First-principles data

Compound, Symmetry, Theory, Result
PbFCl-type barium fluoroiodide, -, r2SCAN, unit-cell volume 176.0 Å³; number of atoms in the cell 6
orthorhombic CdZnGe₄O₁₀, "Amm2, No. 38", PBEsol, cell volume (32 atoms) 361.6 Å³; volume per atom 11.30 Å³
orthorhombic OsIr, "Pmma, No. 51", r2SCAN, volume of the conventional unit cell 56.40 Å³; number of atoms in the cell 4
tetragonal BeCaO₂, "I-42d, No. 122", TM, cell volume 161.8 Å³; number of formula units Z 4